| Crystal | Space group | Theory | Result |
|---|---|---|---|
| ScZr2N3 | Immm | DFT-r2SCAN | volume of the unit cell 141.7 Å³; number of formula units Z 2 |
| MnRuIrSi | F-43m | DFT-r2SCAN | volume of the unit cell (Z = 4) 208.8 Å³ |